Computed values

Crystal; Space group; Functional; Result
post-perovskite Ga₂O₃; -; r2SCAN+D4; "cell volume 182.5 Å³; number of formula units Z 4; volume per atom 9.127 Å³"
SnGe; F-43m, no. 216; LDA; "cell volume V 218.1 Å³; number of formula units Z 4"
Cd₃MgZn₂Se₅Te; Cm, no. 8; r²SCAN; "cell volume 655.1 Å³; number of formula units Z 2; volume per atom 27.30 Å³"
Pd4Sn; Fdd2; MACE-MPA-0 (machine-learned potential); unit-cell volume (Z = 8) 660.1 Å³
CoGaGe; F-43m; LDA; "volume of the conventional unit cell 169.3 Å³; number of formula units Z 4"
Y5AgTe4; I4/m; r2SCAN+rVV10; cell volume (Z = 2) 570.0 Å³
CaLu₂Se₄; P2/m, no. 10; r2SCAN+rVV10; "unit cell volume (Z = 1) 187.2 Å³; volume per atom 26.74 Å³"
HgZnSSe; Pmm2; MACE-MPA-0 (machine-learned potential); "unit-cell volume 100.8 Å³; number of atoms in the cell 4; volume per atom 25.21 Å³"
Pt₃Au; Pm-3m, no. 221; LDA; "unit cell volume (Z = 1) 60.50 Å³; volume per atom 15.13 Å³"
Pb; Fm-3m; HSE06+D3; volume of the unit cell (4 atoms) 114.8 Å³
Zr₂TiMoN₄; I-4m2, no. 119; PET-OMAD-S (machine-learned potential); "unit cell volume 171.1 Å³; number of atoms in the cell 16"
RbZnCoH₆; P312, no. 149; GGA-PBEsol; "unit cell volume (9 atoms) 99.84 Å³; volume per atom 11.09 Å³"
PbSiGe₂; P-4m2, no. 115; r²SCAN; "conventional cell volume (Z = 1) 103.9 Å³; volume per atom 25.97 Å³"
NaFeS₂; I-42d, no. 122; HSE; "unit cell volume 373.8 Å³; number of atoms in the cell 16"
CdGaSbTe; R3m, no. 160; r2SCAN+rVV10; "cell volume (hexagonal axes, 12 atoms) 376.0 Å³; volume per atom 31.33 Å³"
Sr3GeH2; Cmcm; PET-OMat-S (machine-learned potential); "unit cell volume (24 atoms) 619.9 Å³; volume per atom 25.83 Å³"
Mo₃S₅Se; R3, no. 146; rev-vdW-DF2; "unit cell volume (hexagonal axes) 502.5 Å³; number of formula units Z 3"
TiCCl₅F₃; P-1, no. 2; r2SCAN+rVV10; unit cell volume (Z = 2) 406.6 Å³
InAl₃N₃Sb; Cm, no. 8; r²SCAN; "cell volume 258.7 Å³; number of atoms in the cell 16"
Y₂OsNiSi₃Ge; Pm, no. 6; HSE; conventional cell volume (8 atoms) 139.0 Å³
Mg₆SnSiNF; F-43m, no. 216; PET-MAD-S 1.6 (machine-learned potential); cell volume V (40 atoms) 649.3 Å³
B2 CoAl; Pm-3m; GGA-PBEsol; "cell volume V 22.48 Å³; number of atoms in the cell 2"
Sr2Rh4B; I4/mmm; r²SCAN; "volume of the conventional unit cell (Z = 2) 273.7 Å³; volume per atom 19.55 Å³"
Lu; P6₃/mmc, no. 194; MACE-MPA-0 (machine-learned potential); cell volume V (2 atoms) 58.11 Å³